DFT results

crystal & symmetry & functional & remark & result \\
\hline
Rb₃CeSb₂Te₆ & No. 12 & r2SCAN+rVV10 & - & volume of the unit cell 910.6 Å³; number of formula units Z 2 \\
HfRuP & P-62m & DFT (PBE) & - & volume of the unit cell (Z = 3) 135.9 Å³; volume per atom 15.10 Å³ \\
C14 YOs₂ & - & PET-MAD (a learned potential that was trained on r2SCAN), at its own relaxed structure and not DFT's & - & volume of the unit cell (Z = 4) 214.8 Å³ \\
AgPoF₆ & No. 225 & DFT (r2SCAN) & - & volume of the unit cell (Z = 4) 653.4 Å³ \\
SrMg3Ag2 & C2/m & DFT (r2SCAN) & - & volume of the unit cell (Z = 4) 598.1 Å³; volume per atom 24.92 Å³ \\
elemental selenium (Se) & No. 152 & PBE+D3(BJ) & - & volume of the unit cell (3 atoms) 73.32 Å³ \\
NbW₂Mo & No. 71 & DFT (r2SCAN) & - & volume of the unit cell (8 atoms) 130.2 Å³ \\
platinum ditelluride (PtTe₂) & No. 164 & SevenNet-0 (machine-learned potential) & - & volume of the unit cell 79.13 Å³; number of formula units Z 1 \\
Ba₂C & No. 166 & DFT-LDA & - & volume of the unit cell (hexagonal axes) 284.3 Å³; number of atoms in the cell 9; volume per atom 31.59 Å³ \\
Ca₂ZrSnO₆ & No. 123 & DFT (PBE) & - & volume of the unit cell (10 atoms) 139.9 Å³ \\
Mo₄Se₅Te₃ & No. 6 & r2SCAN+D3(BJ)-ATM & - & volume of the unit cell 273.2 Å³; number of atoms in the cell 12 \\
LiSi₂P₃ & No. 44 & DFT (PBEsol) & - & volume of the unit cell 225.4 Å³; number of formula units Z 2; volume per atom 18.78 Å³ \\
Zr₃PdAl₃Si₂ & No. 189 & DFT (PBEsol) & - & volume of the unit cell 150.1 Å³; number of formula units Z 1; volume per atom 16.68 Å³ \\
barium fluorotitanate (BaTiF₆) & No. 166 & r2SCAN+SOC & - & volume of the unit cell (hexagonal axes) 343.2 Å³; number of atoms in the cell 24 \\
manganous bromide (MnBr₂) & No. 122 & r2SCAN+rVV10 & - & volume of the unit cell (12 atoms) 362.6 Å³ \\
KRbCa₂As₂ & No. 99 & DFT (r2SCAN) & - & volume of the unit cell 205.9 Å³; number of formula units Z 1 \\
Mn₂Fe₃Co₅ & No. 123 & DFT (PBEsol) & - & volume of the unit cell (10 atoms) 102.1 Å³ \\
aluminum(III) oxide (Al₂O₃) & No. 148 & DFT-LDA & - & volume of the unit cell (hexagonal axes, 30 atoms) 263.5 Å³ \\
ZrW₂C & No. 194 & hybrid DFT (HSE06) & - & volume of the unit cell 118.7 Å³; number of atoms in the cell 8 \\
K2NbO3F & I4mm & vdW-DF3-opt1 & - & volume of the unit cell (14 atoms) 211.1 Å³ \\
Sr₄Li₃AgTe₄F₄ & No. 121 & MACE-MPA-0 (machine-learned potential) & - & volume of the unit cell (32 atoms) 727.5 Å³; volume per atom 22.73 Å³ \\
Nb4VCN4 & P-6m2 & HSE12s+SOC & - & volume of the unit cell (Z = 1) 102.7 Å³; volume per atom 10.27 Å³ \\
Ag₂MgGeO₄ & No. 82 & DFT (r2SCAN) & - & volume of the unit cell (Z = 2) 219.7 Å³; volume per atom 13.73 Å³ \\
CdHg₄S₂Se₃ & No. 119 & DFT (PBEsol) & doubtful: it relaxed to a cell whose proportions differ from the given one's by over 8% & volume of the unit cell (20 atoms) 548.3 Å³; volume per atom 27.41 Å³ \\
barium fluorogermanate (BaGeF₆) & No. 148 & PET-MAD-S 1.6 (machine-learned potential) & - & volume of the unit cell (hexagonal axes) 359.6 Å³; number of formula units Z 3; volume per atom 14.99 Å³ \\
NbSeCl & P-3m1 & r2SCAN+D4 & - & volume of the unit cell 127.0 Å³; number of formula units Z 2 \\
Pt₂B & No. 225 & DFT-LDA & - & volume of the unit cell 149.7 Å³; number of formula units Z 4 \\
YCoNi₂B₂ & No. 65 & DFT (r2SCAN) & - & volume of the unit cell (12 atoms) 130.7 Å³ \\
sodium aluminum tetrafluoride (NaAlF₄) & No. 63 & DFT (r2SCAN) & - & volume of the unit cell (Z = 4) 283.7 Å³ \\
Zr₅CSb₃ & No. 193 & DFT (r2SCAN) & - & volume of the unit cell (Z = 2) 359.5 Å³ \\
HgBe₄Se₄Te & No. 44 & DFT (r2SCAN) & - & volume of the unit cell (20 atoms) 407.9 Å³ \\
SnGeTe₂ & No. 8 & DFT (r2SCAN) & - & volume of the unit cell 732.7 Å³; number of formula units Z 6 \\